r2SCAN meta-GGA predicts that rhombohedral Mg$_2$Au$_4$ZnSn (space group R$\bar{3}$m) has an average net Bader charge per Mg atom of 1.64 e, an average net Bader charge per Au atom of -1.06 e, an average net Bader charge per Zn atom of 0.57 e and an average net Bader charge per Sn atom of 0.40 e. r2SCAN meta-GGA gives MAX-phase Sc$_2$GaC an average net Bader charge per Sc atom of 1.65 e, an average net Bader charge per Ga atom of -1.08 e and an average net Bader charge per C atom of -2.21 e. r2SCAN meta-GGA gives cubic Au$_3$Sb (space group Pm$\bar{3}$m) an average net Bader charge per Au atom of -0.20 e and an average net Bader charge per Sb atom of 0.59 e. r2SCAN+U predicts that orthorhombic CdNiSnO$_4$ (space group Imma) has an average net Bader charge per Cd atom of 1.28 e, an average net Bader charge per Ni atom of 1.32 e, an average net Bader charge per Sn atom of 2.51 e and an average net Bader charge per O atom of -1.28 e. r2SCAN meta-GGA predicts that orthorhombic Ti$_6$Pd$_5$Al (space group Immm) has an average net Bader charge per Ti atom of 1.16 e, an average net Bader charge per Pd atom of -1.46 e and an average net Bader charge per Al atom of 0.31 e. r2SCAN+rVV10 predicts that orthorhombic RbCuHfTeS$_2$ (space group Cmcm) has an average net Bader charge per Rb atom of 0.82 e, an average net Bader charge per Cu atom of 0.29 e, an average net Bader charge per Hf atom of 2.11 e, an average net Bader charge per Te atom of -0.85 e and an average net Bader charge per S atom of -1.18 e. r2SCAN meta-GGA predicts that triclinic KCO$_2$N$_6$ (space group P$\bar{1}$) has an average net Bader charge per K atom of 0.90 e, an average net Bader charge per C atom of 1.08 e, an average net Bader charge per O atom of -0.57 e and an average net Bader charge per N atom of -0.14 e. r2SCAN meta-GGA gives orthorhombic Ti$_5$V$_5$Si$_6$ (space group Amm2) an average net Bader charge per Ti atom of 1.16 e, an average net Bader charge per V atom of 0.74 e and an average net Bader charge per Si atom of -1.58 e.